Calculated properties

[r²SCAN+rVV10] C26H24Cd2N6O14 (P-1): exfoliation energy without relaxing the layer = 23.6 meV/Å², layer spacing in the crystal = 6.34 Å, shortest contact between layers = 1.72 Å